1. ordered Co2Si0.5Ge0.5 (Pmn21): r2SCAN bulk modulus K 217 GPa
2. Cu2MoSe4 (P-42m): r²SCAN+rVV10 harmonic mean of the directional hole effective masses 1.161 m_0
3. Y-Fe-Co-Ni compound Y3Fe6CoNi2 (R-3m): r2SCAN magnetic moment at the Fe site 2.76 μB, magnetic moment at the Co site 1.67 μB, magnetic moment at the Ni site 0.69 μB
4. RuCo2NiIrAl5 (Amm2): r2SCAN volumetric mass density 8.153 g/cm3, mean nearest-neighbour distance 2.478 Å, a-axis length 2.952 Å, lattice parameter b 4.087 Å, cell length c 20.42 Å, mean bond length between the Ir site and its 14 nearest neighbours 2.702 Å
5. Heusler ScPd2In (Fm-3m): r2SCAN volumetric mass density 8.88 g/cm3, decomposition energy ΔEd (compound minus competing phases) -49 meV per atom, cohesive energy 4.54 eV/atom, N(EF) 0.48 per eV per atom
6. rubidium lead yttrium chloride RbPbYCl6 (P-31c): r²SCAN+rVV10 hull distance 49 meV per atom, cohesive energy 3.99 eV/atom, volumetric mass density 3.26 g/cm3, E_form (SOC) -2.156 eV/atom
7. ZnInGaSe2S2 (P1): r2SCAN absolute value of the nuclear quadrupole coupling constant of indium 25.1 MHz, highest In NQR frequency 4.17 MHz, Vzz at the Ga nucleus 0.99 ×10²¹ V/m², quadrupole asymmetry parameter for gallium 0.70, absolute value of the nuclear quadrupole coupling constant of gallium 4.08 MHz, highest Ga NQR frequency 2.20 MHz
8. pyrope (Mg3Al2Si3O12), fluorine incorporated on the oxygen sublattice (F_O): HSE06 (+/−) charge transition level above the VBM 5.58 eV, (+/−) charge transition level below the CBM 1.48 eV
9. cobalt phosphoselenide (Pbca): r²SCAN+SOC (remark: The undoped crystal's own electrons and holes change the coefficient by 10 μV/K or more up to 10¹⁹ per cm³ at 900 K, and the second set's often at heavier doping and lower temperature too. Those values hang on the gap, and on giving electrons and holes the same relaxation time. r2SCAN usually makes a gap too narrow) intrinsic σ/τ at 600 K 0.0023 ×10¹⁸ per Ω m s, intrinsic σ/τ at 900 K 0.069 ×10¹⁸ per Ω m s
10. CdMn3Br8 (R-3m): HSE06 largest sphere-integrated Mn moment magnitude 4.57 μB
11. chromium nitride Cr4N (I41md): r2SCAN second-order elastic constant C11 234 GPa, second-order elastic constant C12 58.1 GPa, second-order elastic constant C13 37.1 GPa, second-order elastic constant C33 304 GPa, second-order elastic constant C44 92.4 GPa, second-order elastic constant C66 65.8 GPa
12. Mg-Pd-Zn-Ga compound MgPdZn2Ga (Cmcm): r2SCAN Vzz at the Mg nucleus -1.13 ×10²¹ V/m², quadrupole asymmetry parameter for magnesium 0.23, absolute value of the nuclear quadrupole coupling constant of magnesium 5.45 MHz, highest Mg NQR frequency 1.62 MHz, Vzz at the Pd nucleus -2.70 ×10²¹ V/m², quadrupole asymmetry parameter for palladium 0.22
13. Ca-Ir-Au compound Ca6IrAu (P-31c): r2SCAN shear modulus 11.4 GPa, Young modulus 29.6 GPa, Poisson ratio 0.30, volumetric mass density 3.70 g/cm3, bulk modulus (K) 24.2 GPa, universal anisotropy index (5G_V/GR + KV/KR − 6) 0.09
14. indium tin telluride In2SnTe (I-42d): r²SCAN, harmonic lowest zone-center optical phonon frequency from r2SCAN (imaginary modes shown as negative) 36 cm^-1, r2SCAN maximum zone-center phonon frequency without the nonanalytic correction 195 cm^-1, min. cell-doubling phonon freq. (r2SCAN, imaginary as negative) 28 cm^-1, largest-magnitude imaginary frequency in the r2SCAN phonon spectrum (shown as negative, 0 if none) 0 cm^-1, highest phonon frequency calculated with r2SCAN 195 cm^-1, average phonon frequency (r2SCAN) 105 cm^-1
15. Li8Cu8B9C30N9I16 (P2): r²SCAN+rVV10 theoretical VBM–CBM gap 0.76 eV
16. titanium cobalt silicide Ti4Co7Si6 (Im-3m), temperature: 300: self-consistent phonons (a learned potential corrected by r²SCAN, on DFT's structure as the potential relaxed it when warm) static frequency of the softest supercell mode at 300 K from SCPH with an r2SCAN-corrected MLIP 87 cm^-1, lowest static phonon frequency among unit-cell-doubling modes at 300 K from SCPH using an r²SCAN-corrected interatomic potential 87 cm^-1, static SCPH frequency of the lowest zone-center optical mode at 300 K using an r2SCAN-corrected MLIP 96 cm^-1, lattice anharmonicity σ for thermal plus zero-point displacements at 300 K by SCPH with an r2SCAN-corrected machine-learning force field 0.16, mean atomic volume at 300 K by SCPH with an r²SCAN-corrected machine-learned force field 12.19 Å3/atom, vibrational contribution to the free energy at 300 K by SCPH with an interatomic potential corrected to the r2SCAN level 21.9 meV per atom
17. Sc5Si2Se2 (Cmce): r2SCAN ρλ along the worst axis 34.4 ×10⁻¹⁶ Ω m², degree of spin polarization of the current 13 %
18. BP(110) (F-43m) with a NbIr3(110) (Pm-3m) overlayer: r²SCAN+rVV10 (remark: this method failed a lab check: work of separation) ideal work of separation (W_sep) 4.23 J/m^2
19. Y4Rh2Zn5 (P2/m): r2SCAN imaginary dielectric function ε2 (interband only) at 3 eV 8.7, imaginary dielectric function ε2 (interband only) at 5 eV 6.3
20. glassy Hf0.4Si0.32Al0.28O1.86: r2SCAN (remark: a learned potential made the glass) εs 10.577
21. strontium phosphide SrP3 (C2/m), conduction-band electrons: HSE06+SOC maximum S²σ/τ at 300 K for abs(S) ≥ 100 μV/K 7.4 ×10¹⁰ W/(m K² s)
22. HfSiO4 (I41/amd), P on Si's site next to a vacancy of Hf: HSE06 (remark: the host may rearrange around P_Si–v_Hf(+1); P_Si–v_Hf can rearrange into a lower defect) metastable (+/0) charge transition level above the VBM 1.56 eV, metastable (+/0) charge transition level below the CBM 5.68 eV
23. HfSi2 contact on GaP(110): r2SCAN interfacial energy 0.735 J/m^2
24. neodymium copper silicide NdCu2Si2 (I4/mmm): r2SCAN V/N 16.4 Å3/atom